Simulation summary

Within r²SCAN with HSE06 band edges, N on the Ge site in tetragonal cadmium germanium nitride (I-42d) is found to have a no. of unpaired e⁻ (charge +1) of 0.00 and a no. of unpaired e⁻ (charge 0) of 1.
Within r²SCAN with HSE06 band edges, La at the Ca position in orthorhombic perovskite potassium calcium fluoride is found to have a no. of unpaired e⁻ (charge +1) of 0.00 and a no. of unpaired e⁻ (charge 0) of 1.
Within r²SCAN with HSE06 band edges, the Na vacancy in monoclinic NaBS2O8 (P2/c) (remark: further charges may be stable) is found to have a no. of unpaired e⁻ (charge 0) of 1 and a no. of unpaired e⁻ (charge -1) of 0.00.
Within r²SCAN with HSE06 band edges, a P interstitial in chalcopyrite In0.5Ga0.5P is found to have a no. of unpaired e⁻ (charge +1) of 0.00, a no. of unpaired e⁻ (charge 0) of 1 and a no. of unpaired e⁻ (charge -1) of 0.00.
As vacancy in FeAs2 (Pnnm) was studied in r²SCAN with HSE06 band edges (remark: further charges may be stable), where its no. of unpaired e⁻ (charge +1) equals 2 and its no. of unpaired e⁻ (charge -1) equals 0.00.
Within r²SCAN with HSE06 band edges, Sr on Zr's site in SrZr4(PO4)6 (R-3) (site 6c at 0 0 0.15) (remark: further charges may be stable) is found to have a no. of unpaired e⁻ (charge -1) of 1 and a no. of unpaired e⁻ (charge -2) of 0.00.
La at the Ca position in barytocalcite Ba0.5Ca0.5CO3 was studied in r²SCAN with HSE06 band edges (remark: further charges may be stable), where its no. of unpaired e⁻ (charge +1) equals 0.00, its no. of unpaired e⁻ (charge -1) equals 0.00, its no. of unpaired e⁻ (charge -2) equals 1 and its no. of unpaired e⁻ (charge -3) equals 0.00.
Cl at the O position in tetragonal ordered Zr0.75Ti0.25O2 (I-42m) (Wyckoff position 8i (0.22, 0.22, 0.41)) was studied in r²SCAN with HSE06 band edges (remark: further charges may be stable), where its no. of unpaired e⁻ (charge +1) equals 0.00 and its no. of unpaired e⁻ (charge 0) equals 1.
Within r²SCAN with HSE06 band edges, N at the Se position in tetragonal CuZn2AlSe4 (I-42m) (remark: further charges may be stable) is found to have a no. of unpaired e⁻ (charge 0) of 1 and a no. of unpaired e⁻ (charge -1) of 0.00.
Within r²SCAN with HSE06 band edges, Y on the W site in monoclinic YWN3 (P21/m) (remark: further charges may be stable) is found to have a no. of unpaired e⁻ (charge +2) of 1, a no. of unpaired e⁻ (charge +1) of 0.00 and a no. of unpaired e⁻ (charge -3) of 0.00.
Within r²SCAN+rVV10 with HSE06 band edges, N at the Se position in trigonal BaCu2GeSe4 (P3121) (direct coordinates 0.11 0.77 0.5, Wyckoff symbol 6c) is found to have a no. of unpaired e⁻ (charge 0) of 1 and a no. of unpaired e⁻ (charge -1) of 0.00.
Ga at the Sn position in tetragonal Ba3Sn2 (P43212) was studied in r²SCAN with HSE06 band edges, where its no. of unpaired e⁻ (charge +1) equals 2, its no. of unpaired e⁻ (charge 0) equals 1 and its no. of unpaired e⁻ (charge -1) equals 0.00.